crystal & space group & functional & result \\
\hline
ScCu4In & F-43m & r²SCAN & average phonon frequency 161 cm⁻¹; θ$_D$ (from mean phonon frequency) 308 K; largest phonon band gap 9 cm⁻¹; ZPE 29.9 meV/atom; c$_v$ at 298 K 0.342 J/g·K \\
orthorhombic PdZnCuO$_4$ & Imma & r²SCAN & average phonon frequency of the Cu atoms 215 cm⁻¹; average phonon frequency of the Zn atoms 177 cm⁻¹; average phonon frequency of the Pd atoms 268 cm⁻¹; average phonon frequency of the O atoms 467 cm⁻¹ \\
cubic Cr$_4$GaNiSe$_8$ & F-43m & r²SCAN & average phonon frequency of the Ni atoms 161 cm⁻¹; average phonon frequency of the Ga atoms 169 cm⁻¹; average phonon frequency of the Cr atoms 220 cm⁻¹; average phonon frequency of the Se atoms 163 cm⁻¹ \\
monoclinic MnLiK$_2$O$_4$ & C2/m & r2SCAN+U & average phonon frequency of the K atoms 128 cm⁻¹; average phonon frequency of the Li atoms 412 cm⁻¹; average phonon frequency of the Mn atoms 364 cm⁻¹; average phonon frequency of the O atoms 390 cm⁻¹ \\
monoclinic RuCa$_2$O$_4$ & P2$_1$/c & r²SCAN & average phonon frequency of the Ca atoms 205 cm⁻¹; average phonon frequency of the Ru atoms 252 cm⁻¹; average phonon frequency of the O atoms 391 cm⁻¹ \\
hexagonal Sc$_8$Te & P-62m & r²SCAN & average phonon frequency of the Sc atoms 172 cm⁻¹; average phonon frequency of the Te atoms 111 cm⁻¹ \\
tetragonal WZrMgO$_6$ & P4$_2$nm & r²SCAN & average phonon frequency of the Mg atoms 302 cm⁻¹; average phonon frequency of the Zr atoms 205 cm⁻¹; average phonon frequency of the W atoms 183 cm⁻¹; average phonon frequency of the O atoms 452 cm⁻¹ \\
cubic Sr$_3$BaO$_4$ & Pm-3m & r²SCAN & average phonon frequency of the Ba atoms 117 cm⁻¹; average phonon frequency of the Sr atoms 130 cm⁻¹; average phonon frequency of the O atoms 271 cm⁻¹ \\
tetragonal SnZnP$_2$ & P-4m2 & r²SCAN & average phonon frequency of the Zn atoms 150 cm⁻¹; average phonon frequency of the Sn atoms 138 cm⁻¹; average phonon frequency of the P atoms 296 cm⁻¹ \\
monoclinic Ca$_5$N$_2$S$_2$ & C2/m & r²SCAN & average phonon frequency of the Ca atoms 197 cm⁻¹; average phonon frequency of the N atoms 362 cm⁻¹; average phonon frequency of the S atoms 213 cm⁻¹ \\
monoclinic NaH$_4$PO$_8$S & P2$_1$ & r2SCAN+rVV10 & average phonon frequency of the Na atoms 178 cm⁻¹; average phonon frequency of the H atoms 1580 cm⁻¹; average phonon frequency of the P atoms 628 cm⁻¹; average phonon frequency of the S atoms 680 cm⁻¹; average phonon frequency of the O atoms 506 cm⁻¹ \\
NiCaP2O7 & P-1, No. 2 & r2SCAN+U & average phonon frequency of the Ca atoms 201 cm⁻¹; average phonon frequency of the Ni atoms 199 cm⁻¹; average phonon frequency of the P atoms 648 cm⁻¹; average phonon frequency of the O atoms 525 cm⁻¹ \\